Simulation summary

compound & space group & case & measured & functional & remark & result \\
\hline
SrLa$_2$Pd$_2$ & P4/mbm & - & - & r²SCAN & - & E above hull 84 meV atom⁻¹; cohesive energy 4.16 eV/atom; N(E$_F$) 0.80 per eV per atom; unrenormalized Sommerfeld coefficient γ$_0$ 9.45 mJ/(mol K²); calculated density 6.77 g/cm³ \\
Co$_2$Pt$_8$ZnCd & I4/mmm & at 10 GPa & - & PBEsol+DMFT & - & γ 137.9 mJ/(mol K²) \\
LaCuAl & C2/m & - & - & r²SCAN & - & E above hull 17 meV atom⁻¹; cohesive energy 4.17 eV/atom; N(E$_F$) 0.67 per eV per atom; unrenormalized Sommerfeld coefficient γ$_0$ 4.74 mJ/(mol K²); calculated density 5.78 g/cm³ \\
glassy ITZO (Zn:In:Sn = 41:38:21) & - & - & - & r²SCAN+rVV10 & a learned potential made the glass & vibrational entropy at 300 K 2.68 k_B per atom; ZPVE 60.9 meV atom⁻¹ \\
glassy tantalum titanium niobium silicon oxide (Ta$_{0.53}$Ti$_{0.28}$Nb$_{0.11}$Si$_{0.08}$O$_{2.32}$) & - & - & - & r²SCAN+rVV10 & a learned potential made the glass & vibrational entropy at 300 K 2.27 k_B per atom; ZPVE 75.0 meV atom⁻¹ \\
calcium hydroxide (Ca(OH)$_2$) & C2/c & - & Ca(OH)2 (P-3m1): heat capacity 84.95 J/(mol K) (298 K) & r²SCAN & - & heat capacity at constant volume (50 K) 9.0 J/(mol K); heat capacity at constant volume (100 K) 32.5 J/(mol K); heat capacity at constant volume (200 K) 64.5 J/(mol K); heat capacity at constant volume (298 K) 81.0 J/(mol K); heat capacity at constant volume (600 K) 99.0 J/(mol K); heat capacity at constant volume (1000 K) 107.0 J/(mol K) \\
Cr$_3$Co$_2$Ga$_2$ & R3m & - & - & r²SCAN & - & E above hull 71 meV atom⁻¹; cohesive energy 3.69 eV/atom; N(E$_F$) 0.39 per eV per atom; unrenormalized Sommerfeld coefficient γ$_0$ 6.37 mJ/(mol K²); calculated density 7.87 g/cm³ \\
BeCN2 & Cmc21 & temperature: 300 & - & PET-MAD, anharmonic (SCPH), at 300 K, on a structure that the potential relaxed and DFT didn't & - & volume at 300 K from SCPH with a machine-learned potential 7.60 Å³/atom; SCPH vibrational entropy S$_{vib}$ at 300 K (MLIP) 25.2 J/(mol K) \\
NiCu & Pm$\bar{3}$m & on the lattice of PdCu & - & PBEsol+DMFT & - & γ 28.24 mJ/(mol K²) \\
Ti$_2$CSb & P6$_3$/mmc & - & - & PBEsol+DMFT & - & γ 6.856 mJ/(mol K²) \\
ZnMo$_2$O$_7$ & P2$_1$ & - & - & r²SCAN & - & heat capacity at constant volume (50 K) 45 J/(mol K); heat capacity at constant volume (100 K) 94 J/(mol K); heat capacity at constant volume (200 K) 154 J/(mol K); heat capacity at constant volume (298 K) 185 J/(mol K); heat capacity at constant volume (600 K) 225 J/(mol K); heat capacity at constant volume (1000 K) 240 J/(mol K) \\
TiCo$_4$Al & F$\bar{4}$3m & - & - & r²SCAN & - & E above hull 161 meV atom⁻¹; cohesive energy 4.77 eV/atom; N(E$_F$) 1.04 per eV per atom; unrenormalized Sommerfeld coefficient γ$_0$ 14.70 mJ/(mol K²); calculated density 7.03 g/cm³ \\